DFT results

Cs2LiTiCl6 in No. 164 by r²SCAN (remark: another spin order may be lower) → net moment 1.0 μB per formula unit
Pb2HfS4 in No. 55 by r²SCAN+rVV10 → net moment 0.00 μB per formula unit
AuOBr in No. 67 by r²SCAN+D4 → net moment 0.00 μB per formula unit
MnMgC2O6 in No. 148 by rVV10+U+SOC (remark: other calculations of this phase find no net moment) → net moment 5.00 μB per formula unit
GdScS3 in No. 62 by r²SCAN+D4 (remark: in its own antiferromagnetic order) → net moment 0.00 μB per formula unit
Co13Ga3 in No. 38 by r²SCAN → net moment 21.42 μB per formula unit
B34O9S28 in No. 146 by r²SCAN+rVV10 → net moment 0.00 μB per formula unit
TaMn2Pd9 in No. 139 by r²SCAN → net moment 0.00 μB per formula unit